Computed values

rhombohedral MnCo₄Ga₃ (R-3m, No. 166) was studied in SevenNet-0 (machine-learned potential), where its volume of the unit cell (hexagonal axes) equals 284.0 Å³, its number of formula units Z equals 3 and its volume per atom equals 11.83 Å³.
monoclinic BaReO₃Cl₃ (Pc, No. 7) was studied in r²SCAN+rVV10, where its cell volume V (Z = 2) equals 338.4 Å³ and its volume per atom equals 21.15 Å³.
orthorhombic K₂PbI₄ (Imma, No. 74) was studied in HSE06, where its conventional cell volume equals 1235 Å³ and its number of formula units Z equals 4.
Within r2SCAN, trigonal In₂GaAs₃ (P3m1, No. 156) is found to have a volume of the conventional unit cell (Z = 2) of 319.0 Å³.
Within PET-OMAD-S+D3(BJ) (machine-learned potential), C12H10N2Te2 (P1) is found to have a unit cell volume (26 atoms) of 283.2 Å³.
Within PET-MAD-S 1.6 (machine-learned potential), trigonal ScCuS₂ (P3m1, No. 156) is found to have a conventional cell volume (4 atoms) of 72.69 Å³.
KLaTi2O6 (P4/mmm) was studied in PBE, where its unit cell volume (10 atoms) equals 122.2 Å³.
InAlSe3 (R32) was studied in PBEsol, where its volume of the unit cell (hexagonal axes, Z = 6) equals 685.3 Å³ and its volume per atom equals 22.84 Å³.
monoclinic ordered Sn₀.₂Si₀.₈ (C2/m, No. 12) was studied in PBE, where its volume of the unit cell equals 430.5 Å³ and its number of atoms in the cell equals 20.
Within HSE06, tetragonal TiCoPtAl (P4₂22, No. 93) is found to have a cell volume (16 atoms) of 218.9 Å³.
Within MACE-MPA-0 (machine-learned potential), Ba3Ca3As4P2 (R32) is found to have a cell volume V (hexagonal axes, 36 atoms) of 1103 Å³ and a volume per atom of 30.64 Å³.
hexagonal VCoSn (P-62c, No. 190) was studied in PBE, where its cell volume V (Z = 6) equals 273.1 Å³ and its volume per atom equals 15.17 Å³.
trigonal CsSr₇Ni₁₂ (P3m1, No. 156) was studied in r²SCAN+rVV10, where its cell volume V (20 atoms) equals 504.8 Å³.
triclinic GeMoO₂ (P-1, No. 2) was studied in r2SCAN, where its cell volume V (Z = 4) equals 203.8 Å³.
Within SevenNet-0 (machine-learned potential), NaNbO3 (Pm-3m) is found to have a cell volume V of 64.43 Å³ and a number of formula units Z of 1.
Within r2SCAN, rhombohedral Ti₂₄W₃₂C₃₉ (R-3m, No. 166) is found to have a volume of the conventional unit cell (hexagonal axes) of 3223 Å³ and a number of atoms in the cell of 285.
cubic Cu₃Sn (Pm-3m, No. 221) was studied in LDA, where its conventional cell volume (4 atoms) equals 53.47 Å³ and its volume per atom equals 13.37 Å³.
monoclinic Cd₇S₄TeSe₂ (Cm, No. 8) was studied in PBEsol, where its cell volume equals 751.6 Å³ and its number of atoms in the cell equals 28.
Within r2SCAN, orthorhombic Ba₃SiO (Imma, No. 74) is found to have a volume of the unit cell of 617.3 Å³ and a number of atoms in the cell of 20.
orthorhombic In₂GaAl₂Sb₅ (Imm2, No. 44) was studied in PBEsol, where its cell volume V (20 atoms) equals 621.4 Å³ and its volume per atom equals 31.07 Å³.
Within r2SCAN, orthorhombic Nb₂Pt₃ (Immm, No. 71) is found to have a unit cell volume of 160.5 Å³, a number of atoms in the cell of 10 and a volume per atom of 16.05 Å³.
Within PBEsol, cubic Ti₄Fe₃Re (Im-3m, No. 229) is found to have a cell volume of 208.8 Å³ and a number of atoms in the cell of 16.
orthorhombic Mg₄Co₃RhSi₂ (Amm2, No. 38) was studied in PBEsol, where its unit cell volume equals 288.4 Å³ and its number of atoms in the cell equals 20.
Within PBE, tetragonal Ba₂TiCrO₆ (P4/mmm, No. 123) is found to have a cell volume V (10 atoms) of 126.1 Å³ and a volume per atom of 12.61 Å³.